Simulation summary

| Crystal | Space group | Method | Result |
|---|---|---|---|
| tungsten trioxide (WO3) | P63cm | PBE0 | cell volume V (24 atoms) 360.2 Å³ |
| LiGaTe2 | R-3m | DFT-LDA | cell volume V (hexagonal axes) 276.7 Å³; number of atoms in the cell 12 |
| MgTe | R-3m | rev-vdW-DF2 | cell volume V (hexagonal axes) 398.3 Å³; number of formula units Z 6 |
| Cs4KNaAt6 | C2/m | DFT (r2SCAN) | cell volume V (24 atoms) 1329 Å³ |